Simulation summary

Bi2In4S9 (001)/CuInSe2 (110) heterointerface
functional: r²SCAN+rVV10 with HSE06 band edges
valence offset (film less substrate): -0.905 eV
conduction offset (film less substrate): 0.658 eV

tetragonal calcium rhodium zinc boride CaRh2Zn2B in P4/mmm
functional: r²SCAN
mean Bader charge (Ca): 1.42 e
mean Bader charge (Rh): -0.58 e
mean Bader charge (Zn): -0.05 e
mean Bader charge (B): -0.18 e

rhombohedral GaSbO3 in R-3
functional: r²SCAN+rVV10
mean Bader charge (Ga): 2.04 e
mean Bader charge (Sb): 1.90 e
mean Bader charge (O): -1.31 e

perovskite KMgF3, hole-type charge carriers
functional: HSE06 with spin–orbit coupling
Seebeck coefficient at 600 K (doping 1e+18 per cm³): 867 μV/K
Seebeck coefficient at 600 K (doping 1e+19 per cm³): 669 μV/K
Seebeck coefficient at 600 K (doping 1e+20 per cm³): 471 μV/K
Seebeck coefficient at 600 K (doping 1e+21 per cm³): 273 μV/K

Co in Fm-3m, (211) surface
functional: r²SCAN
surface energy: 2.69 J/m²
experiment: Co (Fm-3m): mean surface energy = 1.95 J/m² (solid-vapour, near melting point)

NdSb (100)/TmOI (001) contact
functional: r²SCAN+rVV10 with HSE06 band edges
remark: this method failed a lab check: a barrier's change between two metals on one substrate; 4f levels left out
electron barrier: 1.18 eV
hole barrier: 2.83 eV

monoclinic manganese iridium rhodium selenide Mn3IrRhSe8 in Cm
functional: MACE-MPA-0 (machine-learned potential)
remark: not the ground state
shear modulus (Hill average): 14.67 GPa
Young's modulus (Hill average): 39.26 GPa
highest zone-centre vibration of the computed cell: 233.9 cm⁻¹
energy of mixing from Mn3Rh2Se8 and Mn3Ir2Se8 in the C2/m structure: -0.359 meV/atom
Poisson's ratio (Hill average): 0.338
longitudinal speed of sound in a polycrystal: 3.103 km/s

orthorhombic zirconium nitride Zr3N4 in Pnma, (100) facet
functional: r²SCAN
surface energy: 1.59 J/m²

triclinic C18H34N4O6 in P-1
functional: r²SCAN+rVV10
mean electron effective mass: 5.80 electron masses

rhombohedral Sr-Pd-In compound Sr2Pd3In in R-3m, neutral Pd monovacancy (V_Pd), Pd-rich growth conditions
functional: r²SCAN
formation energy: 1.74 eV

triclinic C10H8N2O4S in P-1
functional: r²SCAN+rVV10
gap slope with pressure: -129 meV/GPa
theoretical gap slope with log volume: 2.04 eV
theoretical least direct gap slope with log volume: 1.62 eV
hydrostatic bulk modulus: 15.8 GPa

cubic magnesium arsenide Mg3As2 in Ia-3, O-on-As substitution (O_As), Wyckoff 24d, x = 0.27, y = 0, z = 0.25
functional: r²SCAN with HSE06 band edges
zero phonon line (hole capture at charge 0): 1.59 eV
relaxation energy (hole capture at charge 0): 0.61 eV
mean phonon energy (hole capture at charge 0): 31 meV
lower bound on the Huang Rhys factor (hole capture at charge 0): 19.6
classical barrier to nonradiative capture (hole capture at charge 0): 0.38 eV
emission peak if radiative (hole capture at charge 0): 0.97 eV